Computed values

ferroelectric orthorhombic hafnia, Va_O-Sc_Hf pair by HSE06 => (+2/+1) level relative to the valence band maximum 0.40 eV, (+2/+1) level's depth below the conduction band minimum 5.69 eV, (+1/0) level relative to the valence band maximum 4.08 eV, (+1/0) level's depth below the conduction band minimum 2.00 eV, (0/−1) level relative to the valence band maximum 4.32 eV, (0/−1) level's depth below the conduction band minimum 1.76 eV
CrMo4 (I4/m) by HISS => D(E) averaged from about 0.2 eV below to about 0.2 eV above EF 0.417 states/eV per atom
cubic antiperovskite Ca3GeO (Pm-3m), Fe_Ca by r²SCAN with HSE06 band edges => number of unpaired electrons (q = 0) 4, number of unpaired electrons (q = -1) 3
ThCrS3 (Pnma), (1 0 0) face, terminated by 2 S, with Th and S beneath, from the bulk band edges by r²SCAN => surface electron affinity 3.76 eV
CrMnF5 (C2/c), at 300 K by r²SCAN+U => lattice thermal conductivity κL of an individual 100 nm crystallite along the a axis 2.4 W/mK, lattice thermal conductivity along the b axis within a single 100 nm grain 1.2 W/mK, phonon thermal conductivity in the c direction inside one 100 nm grain 2.0 W/mK
rock-salt strontia, temperature: 300, grain: 20, mass of: O, mass: 4.0 by Boltzmann equation in r²SCAN, with O's mass set to 4 => relative coherence contribution to the lattice thermal conductivity at 300 K (BTE, r2SCAN, one element's mass changed) 0.44 %, four-phonon contribution to the total scattering rate of heat-carrying phonons at 300 K with one element's mass modified (BTE, r2SCAN) 19.8 %, phonon MFP at 50% κL accumulation at 300 K from the r2SCAN BTE with the atomic mass of one element modified 60.2 nm, κph,a (300 K, r2SCAN BTE, modified mass for one atomic species) 28.75 W/mK, phonon thermal conductivity along the b axis at T = 300 K from r²SCAN Boltzmann transport calculations with the mass of one atomic species modified 28.75 W/mK, lattice thermal conductivity along the c axis at 300 K (BTE, r2SCAN, one element's mass modified) 28.75 W/mK
ZrCa6O8 (Fm-3m), start: r²SCAN by GW (G0W0@r²SCAN) => computed bandgap 6.88 eV
Cu2Si (P-62m) by r²SCAN => volume 12.0 Å³/atom
AlPd2La (P63/mmc) by r²SCAN => La 5d contribution to N(EF) in states per eV per La atom 0.64, La 4f contribution to N(EF) in states per eV per La atom 0.091, Pd 4d contribution to N(EF) in states per eV per Pd atom 0.15, Al 3p contribution to N(EF) in states per eV per Al atom 0.64
IrNiFe4 (P21/m), Mössbauer hyperfine parameters of 193Ir by r²SCAN => δIS (Ir, rel. to Ir metal) 0.46 mm/s
Ni8As2P (C2/m) by r²SCAN => Ni 3d contribution to N(EF) in states per eV per Ni atom 0.42, As 4s contribution to N(EF) in states per eV per As atom 0.030, As 4p contribution to N(EF) in states per eV per As atom 0.27, P 3p contribution to N(EF) in states per eV per P atom 0.19
Ir2V3Nb3 (R32) by r²SCAN => electric field gradient Vzz at Nb 9.31 ×10²¹ V/m², electric field gradient asymmetry η at the niobium nucleus 0.02, absolute value of eQV_zz/h at the niobium nucleus 72.0 MHz, highest Nb NQR frequency 12.0 MHz, electric field gradient Vzz at V 0.25 ×10²¹ V/m²
TiFeOs2Al2 (P-3m1) by r²SCAN => average formation energy E_f for a vacancy set 2.14 eV
Ga2Cu2SiGeSe8 (C2) by r²SCAN => heat of formation -0.51 eV per atom
ScAgS2 (P-3m1), Sr_Ag, in the growth that favours it most by r²SCAN with HSE06 band edges (remark: further charges may be stable) => formation energy E_f of the defect with charge +1 for a Fermi level at the top of the valence band 0.07 eV, formation energy E_f of the defect with charge 0 for a Fermi level at the top of the valence band 2.00 eV
FeCeGe3 (I4mm), +2% uniaxial strain along [001], other dimensions held by r²SCAN (remark: without LO-TO splitting) => highest phonon wavenumber at q = 0 (without LO–TO splitting) 313 1/cm